formula & space group & functional & result \\
\hline
tetragonal intermetallic TaAuPtPd & I-4m2, no. 119 & HISS & volume of the unit cell 125.4 Å³; number of atoms in the cell 8 \\
rhombohedral TiK2Te3O12 & R-3m, no. 166 & r²SCAN & unit-cell volume (hexagonal axes) 773.8 Å³; number of atoms in the cell 54; volume per atom 14.33 Å³ \\
Sn3Si7 & I-4m2 & GFN1-xTB (tight binding) & unit cell volume 499.0 Å³; number of formula units Z 2; volume per atom 24.95 Å³ \\
orthorhombic intermetallic Mg2Pt3Zn3 & Amm2, no. 38 & PET-MAD-S 1.6 (machine-learned potential) & unit cell volume 245.8 Å³; number of atoms in the cell 16; volume per atom 15.36 Å³ \\
trigonal thallium scandium cadmium fluoride (TlScCdF6) & P312, no. 149 & PET-MAD-S 1.6 (machine-learned potential) & unit cell volume 169.2 Å³; number of formula units Z 1; volume per atom 18.80 Å³ \\
Sc4FeGa3 & P4/mmm & GGA-PBEsol & unit-cell volume 137.5 Å³; number of formula units Z 1 \\
tetragonal yttrium ruthenium zinc silicide (YRuZnSi2) & I-4m2, no. 119 & GGA-PBEsol & volume of the unit cell 161.0 Å³; number of atoms in the cell 10 \\
SrPt4Ag & F-43m & HSE06 & volume of the unit cell (24 atoms) 443.1 Å³ \\
tetragonal SnRb2H5F & I4mm, no. 107 & LDA & cell volume 279.1 Å³; number of atoms in the cell 18 \\
monoclinic Ga2Al3Sb2As3 & Cm, no. 8 & GGA-PBEsol & unit cell volume 500.7 Å³; number of formula units Z 2 \\
monoclinic strontium lead tin oxide (Sr2PbSnO6) & C2/m, no. 12 & GGA-PBE & unit-cell volume (20 atoms) 292.7 Å³ \\
La5YSc4Al5SiO23N & C2 & HSE06 & cell volume (Z = 4) 2014 Å³; volume per atom 12.59 Å³ \\